As₂Br₂MgSi₂ (R3̄m) | HSE06 | calculated band gap 2.11 eV
Zr4C3O (Cmmm) | HSE06 | density of states within about 0.4 eV of the Fermi level 0.211 states/eV per atom | shear modulus (Hill average) 172.2 GPa | Young's modulus (Hill average) 414.9 GPa | Poisson's ratio (Hill average) 0.205 | longitudinal speed of sound in a polycrystal 8.235 km/s | transverse speed of sound in a polycrystal 5.017 km/s
BiZr₅ (Cmmm) | r2SCAN | redness a* less yellowness b* 0.2
Ba₄Ga₂O₇ (P2₁/c), Vac(Ga) center, on the 4e position, fractional coordinates 0.07, 0.07, 0.2 | r2SCAN with HSE06 band edges | zero phonon line (hole capture at charge -2) 2.59 eV | classical barrier to nonradiative capture (hole capture at charge -2) 0.02 eV
strontium indium oxide (SrIn₂O₄) (Fd3̄m) | r2SCAN | mean electron mass 0.31 electron masses
aluminum orthoarsenate (AlAsO₄) (Cmmm), (100) facet, 6.0 Å thick layer | r2SCAN | mean distance to the nearest neighbour 1.752 Å | distance between the film's outermost nuclei 5.747 Å | shortest distance between two atoms 1.688 Å
Ag₃S₄Sb (Pmn2₁), electrons | HSE06 + SOC | Seebeck coefficient at 300 K (doping 1e+18 per cm³) -276 μV/K | Seebeck coefficient at 300 K (doping 1e+19 per cm³) -110 μV/K | Seebeck coefficient at 300 K (doping 1e+20 per cm³) -31 μV/K
C₂H₆Zn (P2₁/c) | G0W0+BSE | binding energy of the lowest direct exciton 1.273 eV | energy of the lowest bright exciton 6.368 eV | refractive index at 589 nm with excitons 1.758
YBiO4 (P2/c), interstitial Y | r2SCAN with HSE06 band edges | transition level above valence band (+3/+1) 1.96 eV | transition level below conduction band (+3/+1) 0.20 eV
N₁₀Si₇Sr (Pc) | r2SCAN | largest longitudinal e 1.20 C/m² | largest longitudinal d 4.0 pC/N | largest shear d 4.2 pC/N | size of hydrostatic d 4.9 pC/N | largest longitudinal g 17.8 mV m/N | largest thickness coupling k2 2.2 %
As₄Cd₂Si (Pnma) | r2SCAN | mean static permittivity 16.8 | mean polar phonon 17 meV | mean phonon 21 meV
PtTaTiW (F4̄3m) | EAM (force field) | lowest optical phonon at the zone centre (negative if imaginary) 127.0 cm⁻¹
CaMg₂N₂(0001) (P3̄m1) covered by TaNi₂(001) (I4/mmm) | r2SCAN+rVV10 with HSE06 band edges (remark: this method failed a lab check: a barrier's change between two metals on one substrate) | electron barrier 1.76 eV | hole barrier 1.55 eV
BiCa₃O₁₄Ru₄ (R3̄m) | r2SCAN | calculated least direct gap 0.10 eV | calculated band gap with spin-orbit coupling 0.00 eV
ordered In₀.₁₂₅Ga₀.₈₇₅N (Cm), Hᵢ center, defect formation energy minimized over growth conditions | r2SCAN with HSE06 band edges | formation energy with Fermi level in mid gap 1.52 eV
RbNdP4O12 (C2/c), at 300 K | r2SCAN | cubic forces at classical thermal displacements percent of harmonic 13 | four phonon percent of heat carrying phonons scattering 17 | tunnelling percent of conductivity 26